crystal, symmetry, method, remark, result
barium yttrium copper oxide BaYCuO₃, Cmcm, DFT-r2SCAN, -, rate of change of the band gap with pressure 72.8 meV/GPa; calculated slope of Eg versus the natural logarithm of volume -3.31 eV; calculated volume deformation potential of the minimum direct band gap -4.93 eV; bulk modulus 45.4 GPa
GeSbSe, Pnna, r²SCAN+rVV10, -, rate of change of the band gap with pressure -123 meV/GPa; calculated slope of Eg versus the natural logarithm of volume 2.46 eV; calculated volume deformation potential of the minimum direct band gap 2.65 eV; bulk modulus 20.1 GPa
Cu2CoF8, P-1, r²SCAN+U+rVV10, -, rate of change of the band gap with pressure -7.9 meV/GPa; calculated slope of Eg versus the natural logarithm of volume 0.32 eV; calculated volume deformation potential of the minimum direct band gap 0.29 eV; logarithmic derivative of the magnetic moment with respect to volume 0.03; bulk modulus 40.4 GPa
nickel cobalt oxide NiCo₅O₁₂, P1̄, r²SCAN+U+rVV10, -, rate of change of the band gap with pressure -37.9 meV/GPa; calculated slope of Eg versus the natural logarithm of volume 1.76 eV; logarithmic derivative of the magnetic moment with respect to volume 0.26; bulk modulus 46.3 GPa
C₁₆H₂₈Co₂N₂O₂₂P₄, P1̄, r²SCAN+rVV10, -, rate of change of the band gap with pressure 54.3 meV/GPa; calculated slope of Eg versus the natural logarithm of volume -1.24 eV; calculated volume deformation potential of the minimum direct band gap -1.26 eV; logarithmic derivative of the magnetic moment with respect to volume -0.01; bulk modulus 22.9 GPa
GaVO3, Cmcm, r²SCAN+U, -, rate of change of the band gap with pressure 3.1 meV/GPa; calculated slope of Eg versus the natural logarithm of volume -0.64 eV; calculated volume deformation potential of the minimum direct band gap -1.49 eV; logarithmic derivative of the magnetic moment with respect to volume 0.31; bulk modulus 205 GPa
BaCaMgAsP, Cmc2₁, r²SCAN+rVV10, -, rate of change of the band gap with pressure -71.0 meV/GPa; calculated slope of Eg versus the natural logarithm of volume 3.11 eV; calculated volume deformation potential of the minimum direct band gap 2.75 eV; bulk modulus 43.8 GPa
thallium holmium sulfide TlHoS₂, R3̄m, r²SCAN+rVV10, 4f levels left out, rate of change of the band gap with pressure -14.1 meV/GPa; calculated slope of Eg versus the natural logarithm of volume 0.76 eV; bulk modulus 54.1 GPa